| formula | symmetry | theory | remark | enthalpy of formation [eV/atom] |
|---|---|---|---|---|
| Sr2InS4 | P-1 | r2SCAN+rVV10 | - | -1.68 |
| RbK4H5 | C2/m | DFT-r2SCAN | - | -0.28 |
| CsRbLiAlH6 | P3m1 | PBEsol+D3(BJ)+SOC | doubtful: it includes the strain energy of another functional's geometry | -0.35 |
| Sc2Sn2O5 | P-1 | r2SCAN+rVV10 | - | -2.66 |
| AsTaO4 | Cmc2_1 | DFT-PBEsol | - | -2.12 |
| Tl2CuCrBr6 | Fm-3m | r2SCAN+U+rVV10 | - | -0.82 |
| Na2CaNpCl8 | P2/m | r2SCAN+rVV10 | - | -2.31 |
| Sr3NiO4 | R-3c | DFT-PBEsol | - | -2.27 |
| Mg5Zn4 | C2/m | DFT-r2SCAN | - | -0.03 |
| GaAl2PAs2 | I-4m2 | SCAN | doubtful: it includes the strain energy of another functional's geometry | -0.57 |
| Sr4PbTe5 | I4/m | rev-vdW-DF2 | - | -1.54 |
| Mg4YPt2 | P42/mnm | PET-OMAD-S (machine-learned potential) | - | -0.63 |